Q: What does GGA-PBEsol give for TiZrHf2O8 (space group C2/m) (+0.5% biaxial strain in the (001) plane)?
A: The hole effective mass (harmonic mean over directions) is 2.151 m_e, the total energy per atom referenced to zero strain is 0.456 meV per atom and the half-trace of the in-plane stress tensor (compression negative) is 1.449 GPa.